crystal; space group; functional; result; lab value
Cs2Te; P4_2/mnm; PBE; "density ρ 2.94 g/cm3; cohesive energy 2.23 eV atom⁻¹"; Cs2Te (Pnma): density = 4.3 g/cm³ (pycnometric)
I6PdTe2; P-1; r²SCAN+rVV10; "density ρ 5.33 g/cm3; decomposition energy (negative if stable) 21 meV/atom; cohesive energy 2.19 eV atom⁻¹"; -
Cl10N2S3Si5; P1; r²SCAN+D4; "density ρ 1.98 g/cm3; decomposition energy (negative if stable) 72 meV/atom"; -
BaBiO3; Pm-3m; r2SCAN; "density ρ 7.85 g/cm3; decomposition energy (negative if stable) 27 meV/atom; cohesive energy 4.54 eV atom⁻¹; N(EF) 0.16 per eV per atom"; BaBiO3 (orthorhombic): density = 7.88 g/cm³
Gd3H4Si2; Cmmm; r2SCAN; "density ρ 6.77 g/cm3; cohesive energy 4.17 eV atom⁻¹; N(EF) 0.17 per eV per atom"; -
Ba2ISb; R-3m; r²SCAN+rVV10; "density ρ 4.81 g/cm3; decomposition energy (negative if stable) -26 meV/atom; cohesive energy 3.85 eV atom⁻¹"; -
Ac2Mn3O9; P-3m1; r2SCAN; "density ρ 7.62 g/cm3; cohesive energy 5.62 eV atom⁻¹"; -
quaternary Heusler AlCoCrFe; -; r2SCAN; "density ρ 6.80 g/cm3; cohesive energy 4.22 eV atom⁻¹; N(EF) 0.146 per eV per atom"; -